As measured, O2 Ti1 (rutile, P42/mnm) has a static permittivity of 100 (static). DFT (PBEsol) gives O2 Ti1 (P41212, #92) a static k value of 7.1. r2SCAN meta-GGA predicts that Cl6 K2 Rb1 Sc1 (R-3, #148) (+1% strain applied along the [11-20] axis) has a static k value of 5.7. r2SCAN and r2SCAN+rVV10 predicts that Sb3 Sc1 Te6 (R-3m, #166) has a static k value of 55.0. r2SCAN meta-GGA predicts that ordered Cs0.25K0.25Rb0.5AgTe (I4mm, #107) (remark: doubtful) has a static k value of 12.0. r2SCAN+U and HSE06 predicts that As1 Bi1 Mn1 O5 (P-1, #2) has a static k value of 13.6. DFT (PBEsol) predicts that Cd1 O3 Sn1 (R32, #155) (remark: doubtful) has a static k value of 13.9. PBEsol+U predicts that tetragonal SrCuO2 has a static k value of 17.1. r2SCAN meta-GGA predicts that BaHo2O4 (Pnma) has a static k value of 17.7. r2SCANh gives Hg2 O4 W1 (C2/c, #15) a static k value of 15.3. DFT (PBEsol) predicts that Li1 P1 Ru1 Ti1 (F-43m, #216) has a static k value of 35.0. DFT (PBEsol) gives RbScO2 (R-3m) a static k value of 18.8. r2SCAN and HSE06 predicts that AuRhF6 (R-3) has a static k value of 10.9.